DFT results

Ba2HfPdO6 (Fm-3m) by r2SCAN → Hill shear modulus 103.9 GPa, Hill Young's modulus EH 258.9 GPa, stiffness matrix element C11 336.5 GPa, stiffness matrix element C12 86.39 GPa, stiffness matrix element C44 91.80 GPa
alpha-MgCl2 (R-3m) by optB88-vdW → Hill shear modulus 13.46 GPa, Hill Young's modulus EH 34.19 GPa, stiffness matrix element C11 69.78 GPa, stiffness matrix element C12 16.97 GPa, stiffness matrix element C13 9.99 GPa
ordered In0.25Ga0.5Al0.25Sb (R3m) by PBEsol → Hill shear modulus 26.38 GPa, Hill Young's modulus EH 67.13 GPa, stiffness matrix element C11 87.48 GPa, stiffness matrix element C12 32.06 GPa, stiffness matrix element C13 26.74 GPa, stiffness matrix element C33 96.49 GPa
InSbSSe2 (P3m1) by PET-OMAD-S+D3(BJ) (machine-learned potential) → Hill shear modulus 23.24 GPa, Hill Young's modulus EH 60.93 GPa, stiffness matrix element C11 94.91 GPa, stiffness matrix element C12 35.65 GPa, stiffness matrix element C13 32.92 GPa, stiffness matrix element C33 90.44 GPa
Sr2MgS3 (P-3m1) by PET-OMat-S (machine-learned potential) → Hill shear modulus 29.47 GPa, Hill Young's modulus EH 74.87 GPa, stiffness matrix element C11 86.69 GPa, stiffness matrix element C12 39.14 GPa, stiffness matrix element C13 34.82 GPa, stiffness matrix element C33 97.90 GPa
VNi (P21/m) by SevenNet-l3i5 (machine-learned potential) → Hill shear modulus 51.64 GPa, Hill Young's modulus EH 142.9 GPa, Poisson's ratio (Voigt–Reuss–Hill average) 0.384, vL (polycrystal) 5.946 km/s, aggregate shear-wave velocity VS 2.584 km/s, elastic-constant Debye temperature TD 382.0 K
YAgZrS4 (Imma) by PET-OMAD-S+D3(BJ) (machine-learned potential) → Hill shear modulus 21.01 GPa, Hill Young's modulus EH 57.74 GPa, Poisson's ratio (Voigt–Reuss–Hill average) 0.374, vL (polycrystal) 4.821 km/s, aggregate shear-wave velocity VS 2.160 km/s, elastic-constant Debye temperature TD 259.2 K
AsNiO3 (Pnma) by PET-OMat-S (machine-learned potential) (remark: not the ground state) → Hill shear modulus 41.43 GPa, Hill Young's modulus EH 109.7 GPa, Poisson's ratio (Voigt–Reuss–Hill average) 0.324, vL (polycrystal) 5.384 km/s, aggregate shear-wave velocity VS 2.748 km/s, elastic-constant Debye temperature TD 412.2 K
HfTi5CuTe2 (Amm2) by PET-OMAD-S (machine-learned potential) → Hill shear modulus 58.61 GPa, Hill Young's modulus EH 151.3 GPa, maximum phonon frequency at Γ (simulation cell) 282.5 cm^-1, formation energy referenced to the P-62m phases of Hf6CuTe2 and Ti6CuTe2 24.54 meV atom⁻¹, Poisson's ratio (Voigt–Reuss–Hill average) 0.290, vL (polycrystal) 5.085 km/s
Ti6In2N (Fm-3m) by PET-OMAD-S (machine-learned potential) → Hill shear modulus 49.23 GPa, Hill Young's modulus EH 130.6 GPa, stiffness matrix element C11 165.9 GPa, stiffness matrix element C12 105.5 GPa, stiffness matrix element C44 68.27 GPa, Poisson's ratio (Voigt–Reuss–Hill average) 0.327
BaAlGaO4 (Cc) by MACE-MPA-0 (machine-learned potential) → Hill shear modulus 37.45 GPa, Hill Young's modulus EH 96.59 GPa, maximum phonon frequency at Γ (simulation cell) 844.7 cm^-1, formation energy referenced to the Ama2 phases of BaAl2O4 and BaGa2O4 1.411 meV atom⁻¹, Poisson's ratio (Voigt–Reuss–Hill average) 0.290, vL (polycrystal) 5.352 km/s
LiScPd2 (P4/mmm) by PET-OMAD-S (machine-learned potential) → Hill shear modulus 43.01 GPa, Hill Young's modulus EH 113.2 GPa, maximum phonon frequency at Γ (simulation cell) 413.3 cm^-1, Poisson's ratio (Voigt–Reuss–Hill average) 0.317, vL (polycrystal) 4.700 km/s, aggregate shear-wave velocity VS 2.435 km/s
Li2SnTe3 (Cm), ordered, space group Cm by SevenNet-0 (machine-learned potential) → Hill shear modulus 5.86 GPa, Hill Young's modulus EH 15.88 GPa, maximum phonon frequency at Γ (simulation cell) 295.8 cm^-1, energy relative to the ordered Imm2 structure 40.72 meV atom⁻¹, Poisson's ratio (Voigt–Reuss–Hill average) 0.356, vL (polycrystal) 2.449 km/s
Sr2CaNSb (Imma) by PBEsol → Hill shear modulus 43.86 GPa, Hill Young's modulus EH 103.4 GPa, maximum phonon frequency at Γ (simulation cell) 400.1 cm^-1, Poisson's ratio (Voigt–Reuss–Hill average) 0.178, vL (polycrystal) 4.959 km/s, aggregate shear-wave velocity VS 3.103 km/s
CuAlO2 (R3m) by MACE-MPA-0 (machine-learned potential) → Hill shear modulus 32.40 GPa, Hill Young's modulus EH 88.56 GPa, stiffness matrix element C11 201.8 GPa, stiffness matrix element C12 109.9 GPa, stiffness matrix element C13 80.08 GPa, stiffness matrix element C33 114.3 GPa
Ba4CuAuBi2 (P4/mmm) by PBEsol → Hill shear modulus 16.03 GPa, Hill Young's modulus EH 41.37 GPa, stiffness matrix element C11 53.17 GPa, stiffness matrix element C12 25.90 GPa, stiffness matrix element C13 19.60 GPa, stiffness matrix element C33 59.17 GPa
AgZr2Sn (I4/mmm) by MACE-MPA-0 (machine-learned potential) → Hill shear modulus 38.77 GPa, Hill Young's modulus EH 103.7 GPa, stiffness matrix element C11 140.2 GPa, stiffness matrix element C12 78.26 GPa, stiffness matrix element C13 94.62 GPa, stiffness matrix element C33 142.2 GPa
Ca2SiO4 (P21/m) by MACE-MPA-0 (machine-learned potential) → Hill shear modulus 38.65 GPa, Hill Young's modulus EH 102.4 GPa, energy relative to the Pnma phase 37.48 meV atom⁻¹, Poisson's ratio (Voigt–Reuss–Hill average) 0.325, vL (polycrystal) 7.024 km/s, aggregate shear-wave velocity VS 3.575 km/s [observed: Ca2SiO4 (phase not stated): Young's modulus = 140 GPa]
wurtzite InAs (P63mc) by PET-OMat-S (machine-learned potential) → Hill shear modulus 24.91 GPa, Hill Young's modulus EH 63.61 GPa, stiffness matrix element C11 82.55 GPa, stiffness matrix element C12 35.03 GPa, stiffness matrix element C13 23.41 GPa, stiffness matrix element C33 98.27 GPa [observed: InAs (F-43m): shear modulus = 28 GPa, Young's modulus = 74 GPa]
CsCa2BiO5 (Immm) by MACE-MPA-0 (machine-learned potential) → Hill shear modulus 32.53 GPa, Hill Young's modulus EH 86.18 GPa, Poisson's ratio (Voigt–Reuss–Hill average) 0.325, vL (polycrystal) 4.773 km/s, aggregate shear-wave velocity VS 2.432 km/s, elastic-constant Debye temperature TD 316.5 K
C6N4 (P21/c) by rVV10 → Hill shear modulus 4.82 GPa, Hill Young's modulus EH 12.62 GPa, Poisson's ratio (Voigt–Reuss–Hill average) 0.309
InGaAlSb3 (Cc) by MACE-MPA-0 (machine-learned potential) → Hill shear modulus 22.30 GPa, Hill Young's modulus EH 57.70 GPa, Poisson's ratio (Voigt–Reuss–Hill average) 0.294, empirically estimated Vickers hardness 3.367 GPa, vL (polycrystal) 3.898 km/s, aggregate shear-wave velocity VS 2.106 km/s
HfMnAu4 (P4/mmm) by MACE-MPA-0 (machine-learned potential) → Hill shear modulus 43.56 GPa, Hill Young's modulus EH 119.2 GPa, stiffness matrix element C11 164.3 GPa, stiffness matrix element C12 142.3 GPa, stiffness matrix element C13 121.5 GPa, stiffness matrix element C33 280.7 GPa
SnHfO3 (R3m) by PET-OMAD-S (machine-learned potential) → Hill shear modulus 55.35 GPa, Hill Young's modulus EH 145.1 GPa, stiffness matrix element C11 243.6 GPa, stiffness matrix element C12 122.3 GPa, stiffness matrix element C13 75.75 GPa, stiffness matrix element C33 160.4 GPa
NiCoPd3Al (P-6m2) by PET-OMat-S (machine-learned potential) → Hill shear modulus 41.83 GPa, Hill Young's modulus EH 115.3 GPa, stiffness matrix element C11 250.4 GPa, stiffness matrix element C12 136.2 GPa, stiffness matrix element C13 94.08 GPa, stiffness matrix element C33 277.0 GPa
TaRuGe (P-6m2) by PET-MAD-S 1.6 (machine-learned potential) → Hill shear modulus 50.07 GPa, Hill Young's modulus EH 138.4 GPa, stiffness matrix element C11 332.0 GPa, stiffness matrix element C12 248.9 GPa, stiffness matrix element C13 75.55 GPa, stiffness matrix element C33 330.4 GPa